Computed values

Calculations on SnCoMnTi (F-43m, No. 216) with LAK yield a cell volume (16 atoms) of 227.3 Å³.

With GGA-PBEsol, we obtain for ordered Ga0.4Al0.6P (C2, No. 5) a unit-cell volume of 406.7 Å³ and a number of atoms in the cell of 20.

With r²SCAN, we obtain for Co2TaLi (Fm-3m, No. 225) a volume of the unit cell of 200.0 Å³ and a number of atoms in the cell of 16.

With HSE06, we obtain for Rb2TeO4 (I4/mmm) a conventional cell volume of 227.3 Å³ and a number of atoms in the cell of 14.